Q: What does r2SCAN+U give for a neutral vanadium vacancy defect in ZnV2O4 (I41/a, no. 88) (V-rich)?
A: The total moment difference (final − initial) is 1 Bohr magnetons.

Task: estimate the r²SCAN result for a neutral Zn vacancy defect in barium zinc oxysulfide (Cmcm, no. 63) (Zn-rich).
Answer: total moment difference (final − initial) 0.0 Bohr magnetons